Simulation summary

With r²SCAN, we obtain for Zr3NiRu2 (P4/mmm, No. 123) an E_above_hull of 57 meV per atom, a cohesive energy of 6.29 eV per atom, a density of states at the Fermi level of 0.38 per eV per atom, a bare Sommerfeld coefficient of 5.40 mJ/(mol K²) and a mass density of 8.69 g/cm3.